DFT results

Sr3Ga2As4 (C2/c) was studied in r²SCAN+rVV10, where its isochoric heat capacity (50 K) equals 85.5 J/(mol K), its isochoric heat capacity (100 K) equals 161.1 J/(mol K), its isochoric heat capacity (200 K) equals 204.3 J/(mol K), its isochoric heat capacity (298 K) equals 215.1 J/(mol K), its isochoric heat capacity (600 K) equals 222.3 J/(mol K) and its isochoric heat capacity (1000 K) equals 223.2 J/(mol K).

Within r²SCAN+rVV10, Hg2CdSe2S (Cmc21) is found to have an isochoric heat capacity (50 K) of 71.4 J/(mol K), an isochoric heat capacity (100 K) of 110.4 J/(mol K), an isochoric heat capacity (200 K) of 136.8 J/(mol K), an isochoric heat capacity (298 K) of 143.4 J/(mol K), an isochoric heat capacity (600 K) of 148.2 J/(mol K) and an isochoric heat capacity (1000 K) of 148.8 J/(mol K).

Within PBEsol+DMFT, MgVN$_2$ (R$\bar{3}$m, rhombohedral) is found to have an electronic heat capacity coefficient γ of 10.304 mJ/(mol K²).

ZnGaAlS$_4$ (I$\bar{4}$, tetragonal) was studied in r²SCAN, where its isochoric heat capacity (50 K) equals 33.6 J/(mol K), its isochoric heat capacity (100 K) equals 78.4 J/(mol K), its isochoric heat capacity (200 K) equals 131.6 J/(mol K), its isochoric heat capacity (298 K) equals 151.9 J/(mol K), its isochoric heat capacity (600 K) equals 168.7 J/(mol K) and its isochoric heat capacity (1000 K) equals 172.2 J/(mol K).

ScHf2Sn (Cmcm) (element: Sc) was studied in PBEsol, harmonic, at constant volume, where its harmonic heat capacity at 298 K by PBEsol equals 96.4 J/(mol K).

K$_3$Cu$_2$O$_4$ (Cmcm, orthorhombic) was studied in r²SCAN, where its vibrational entropy (50 K) equals 20.7 J/(mol K), its vibrational entropy (100 K) equals 72.0 J/(mol K), its vibrational entropy (200 K) equals 164.7 J/(mol K), its vibrational entropy (298 K) equals 234.9 J/(mol K), its vibrational entropy (600 K) equals 377.1 J/(mol K) and its vibrational entropy (1000 K) equals 487.8 J/(mol K).

Within r²SCAN, Ca$_2$Au$_6$Ge (Fm$\bar{3}$m, cubic) is found to have an energy above hull of 89 meV/atom, a cohesive energy of 3.66 eV/atom, a states at Fermi level of 0.36 per eV per atom, an unenhanced Sommerfeld coefficient of 7.56 mJ/(mol K²), a density of 11.68 g/cm³ and a formation energy with spin-orbit coupling of -0.477 eV/atom.

Ca$_2$NiP$_2$ (C2/m, monoclinic) was studied in r²SCAN, where its energy above hull equals 47 meV/atom, its cohesive energy equals 4.21 eV/atom, its states at Fermi level equals 0.37 per eV per atom, its unenhanced Sommerfeld coefficient equals 4.40 mJ/(mol K²) and its density equals 3.40 g/cm³.

Hf3Zr3CoAl2 (P-62m) was studied in PBEsol+DMFT, where its electronic heat capacity coefficient γ equals 27.630 mJ/(mol K²).

Within PBEsol+DMFT, Ir$_4$NiCu$_5$ (P3m1, trigonal) is found to have an electronic heat capacity coefficient γ of 25.55 mJ/(mol K²).

Within r²SCAN, Cu$_5$Zn (C2/m, monoclinic) is found to have an energy above hull of 1 meV/atom, a cohesive energy of 3.54 eV/atom, a states at Fermi level of 0.28 per eV per atom, an unenhanced Sommerfeld coefficient of 4.02 mJ/(mol K²) and a density of 9.02 g/cm³.

CoPd$_4$In$_3$ (P2/m, monoclinic) ((001) in-plane biaxial strain of +0.8%) was studied in PBEsol+DMFT, where its electronic heat capacity coefficient γ equals 72.552 mJ/(mol K²).

Ag$_2$CdSnSe$_4$ (Pm, monoclinic) was studied in r²SCAN+rVV10, where its energy above hull equals 65 meV/atom, its cohesive energy equals 3.07 eV/atom, its states at Fermi level equals 0.05 per eV per atom, its unenhanced Sommerfeld coefficient equals 0.88 mJ/(mol K²), its density equals 5.72 g/cm³ and its formation energy with spin-orbit coupling equals -0.328 eV/atom. In experiments on Ag2CdSnSe4 (orthorhombic, Cmc21), the density is 5.821 g/cm³ (X-ray density) and the formation enthalpy is -300.8 kJ/mol, or -0.3897 eV/atom (298 K, EMF).

Within r²SCAN, BaCu$_6$Ge$_2$ (P4/mmm, tetragonal) is found to have an energy above hull of 68 meV/atom, a cohesive energy of 3.83 eV/atom, a states at Fermi level of 0.38 per eV per atom, an unenhanced Sommerfeld coefficient of 8.01 mJ/(mol K²) and a density of 7.18 g/cm³.

TiIrRhPt (Pmmm, orthorhombic) (uniaxial [100] strain of -3%) was studied in PBEsol+DMFT, where its electronic heat capacity coefficient γ equals 4.504 mJ/(mol K²).

Within PBEsol+DMFT, LaTiAgN (Cmcm) (on the lattice of LaZrAgN) is found to have an electronic heat capacity coefficient γ of 10.204 mJ/(mol K²).